Calculated properties

Mn2CuGa [Fm-3m]
functional: r2SCAN meta-GGA
μ₀M (noncollinearity allowed): 1.03 T
stabilization energy of the lowest collinear or noncollinear state relative to the ferromagnet: 80 meV per magnetic atom